{"compound": "trigonal KLiSO4", "method": "r²SCAN+rVV10", "cell volume (Z = 2) [Å³]": 192.8}
{"compound": "YTiP", "space_group": "P4/nmm", "method": "DFT (r2SCAN)", "cell volume [Å³]": 113.7, "number of atoms in the cell": 6}
{"compound": "HfOF2", "space_group": "Pca21, #29", "method": "DFT (PBE)", "cell volume [Å³]": 218.4, "number of atoms in the cell": 16}
{"compound": "Na3HgBi", "space_group": "P21/m, #11", "method": "r²SCAN+rVV10", "cell volume (10 atoms) [Å³]": 268.8, "volume per atom [Å³]": 26.88}
{"compound": "TiV2NbO8", "space_group": "Cmm2, #35", "method": "SevenNet-0 (machine-learned potential)", "cell volume (Z = 2) [Å³]": 266.6}
{"compound": "B7AlN4P4", "space_group": "P3m1, #156", "method": "PET-OMat-S (machine-learned potential)", "cell volume [Å³]": 151.7, "number of atoms in the cell": 16, "volume per atom [Å³]": 9.481}
{"compound": "pilsenite (Bi4Te3)", "space_group": "R-3m", "method": "DFT (PBEsol)", "cell volume (hexagonal axes, Z = 3) [Å³]": 708.1}
{"compound": "Na2TcO4F", "space_group": "I41/amd", "method": "DFT (r2SCAN)", "cell volume [Å³]": 515.8, "number of formula units Z": 4}
{"compound": "ZrCoInGa4", "space_group": "P4/mmm, #123", "method": "DFT (r2SCAN)", "cell volume [Å³]": 118.0, "number of atoms in the cell": 7, "volume per atom [Å³]": 16.85}
{"compound": "Cd2Hf3O8", "space_group": "C2/m, #12", "method": "r²SCANh", "cell volume [Å³]": 360.9, "number of formula units Z": 2, "volume per atom [Å³]": 13.88}
{"compound": "body-centered cubic W", "method": "DFT (PBE)", "cell volume [Å³]": 32.01, "number of atoms in the cell": 2, "volume per atom [Å³]": 16.00}
{"compound": "NaPbP2Se6", "space_group": "R3, #146", "method": "DFT (r2SCAN)", "cell volume (hexagonal axes) [Å³]": 828.9, "number of formula units Z": 3}
{"compound": "LaAlF6", "space_group": "Fm-3m, #225", "method": "hybrid DFT (HSE06)", "cell volume [Å³]": 566.6, "number of formula units Z": 4, "volume per atom [Å³]": 17.71}
{"compound": "In5P3Bi2", "space_group": "I-4m2, #119", "method": "DFT (PBEsol)", "cell volume (Z = 2) [Å³]": 598.1}
{"compound": "MnIr7", "space_group": "Fm-3m, #225", "method": "DFT (r2SCAN)", "cell volume (Z = 4) [Å³]": 451.5}
{"compound": "Ba3ZrO5", "space_group": "P4/mmm, #123", "method": "DFT (r2SCAN)", "cell volume (Z = 1) [Å³]": 163.5}
{"compound": "ScTi3", "space_group": "P63/mmc, #194", "method": "DFT (r2SCAN)", "cell volume (8 atoms) [Å³]": 150.7, "volume per atom [Å³]": 18.84}
{"compound": "Pb4S3Se", "space_group": "Pmmm", "method": "r²SCAN+SOC", "cell volume [Å³]": 217.8, "number of atoms in the cell": 8}
{"compound": "SnSi7C2Ge6", "space_group": "R3m", "method": "DFT (r2SCAN)", "cell volume (hexagonal axes, 48 atoms) [Å³]": 922.5}
{"compound": "TbNi3Cu2", "space_group": "P6/mmm", "method": "DFT (r2SCAN)", "cell volume (6 atoms) [Å³]": 81.78}
{"compound": "MnSnO3", "space_group": "R3c", "method": "DFT (PBEsol)", "cell volume (hexagonal axes, 30 atoms) [Å³]": 351.6, "volume per atom [Å³]": 11.72}
{"compound": "Rb3YSb2O6", "space_group": "P-3m1, #164", "method": "DFT (r2SCAN)", "cell volume (Z = 1) [Å³]": 242.3, "volume per atom [Å³]": 20.19}
{"compound": "PbBr2", "space_group": "I41/amd, #141", "method": "DFT (r2SCAN)", "cell volume (12 atoms) [Å³]": 484.0}
{"compound": "HfWC2", "space_group": "P63/mmc", "method": "DFT (r2SCAN)", "cell volume (16 atoms) [Å³]": 180.6}